Task: estimate the r2SCAN + spin-orbit coupling result for conduction electrons in DySe2 (P4/nmm) (remark: The undoped crystal's own electrons and holes change the coefficient by 10 μV/K or more up to 10²¹ per cm³ at 300 K, up to 10²¹ at 600 K and up to 10²¹ at 900 K, and the second set's often at heavier doping and lower temperature too. Those values, of which some even have their sign reversed, hang on the overlap, and on giving electrons and holes the same relaxation time. r2SCAN can close a real gap).
Answer: (S²σ/τ)_max at T = 300 K 0.0071 ×10¹⁰ W/(m K² s)